Simulation summary

crystal  space group  functional  remark  result
orthorhombic SrGaAs  Pnma  r²SCAN with spin–orbit coupling  The undoped crystal's own electrons and holes change the coefficient by 10 μV/K or more up to 10²⁰ per cm³ at 300 K, up to 10²⁰ at 600 K and up to 10²⁰ at 900 K, and the second set's often at heavier doping and lower temperature too. Those values hang on the overlap, and on giving electrons and holes the same relaxation time. r2SCAN can close a real gap. HSE06 gives these bands no gap  undoped Seebeck coefficient (c, 300 K) 4 μV/K; undoped Seebeck coefficient (c, 600 K) -39 μV/K; undoped Seebeck coefficient (c, 900 K) -62 μV/K
orthorhombic Sb$_2$SeS$_2$  Pnma  r²SCAN with spin–orbit coupling  The undoped crystal's own electrons and holes change the coefficient by 10 μV/K or more up to 10¹⁸ per cm³ at 600 K and up to 10¹⁹ at 900 K, and the second set's often at heavier doping and lower temperature too. Those values, of which some even have their sign reversed, hang on the gap, and on giving electrons and holes the same relaxation time. r2SCAN usually makes a gap too narrow. HSE06 gives these bands a gap of 0.73 eV  undoped Seebeck coefficient (300 K) 115 μV/K; undoped Seebeck coefficient (600 K) -21 μV/K; undoped Seebeck coefficient (900 K) -75 μV/K
monoclinic ordered Sb$_2$Te$_{1.5}$Se$_{1.5}$  Cm  HSE06 with spin–orbit coupling  -  undoped Seebeck coefficient (third, 300 K) 59 μV/K; undoped Seebeck coefficient (third, 600 K) 110 μV/K; undoped Seebeck coefficient (third, 900 K) 173 μV/K
half-Heusler LaPdBi  -  r²SCAN with spin–orbit coupling  The undoped crystal's own electrons and holes change the coefficient by 10 μV/K or more up to 10¹⁸ per cm³ at 300 K, up to 10¹⁹ at 600 K and up to 10²⁰ at 900 K, and the second set's often at heavier doping and lower temperature too. Those values, of which some even have their sign reversed, hang on the gap, and on giving electrons and holes the same relaxation time. HSE06 gives these bands a gap of 0.24 eV  undoped Seebeck coefficient (300 K) 89 μV/K; undoped Seebeck coefficient (600 K) 17 μV/K; undoped Seebeck coefficient (900 K) -9 μV/K